{"compound": "La2Co2SnSi", "space_group": "P4mm", "method": "GGA-PBEsol", "remark": "doubtful: it relaxed to a cell whose proportions differ from the given one's by over 8%", "minimum optical phonon frequency ω_min at the Γ point (imaginary modes negative) [cm⁻¹]": 82.28}
{"compound": "PuRuF6", "space_group": "P-1", "method": "r²SCAN", "magnetic moment [μB per atom]": 0.00}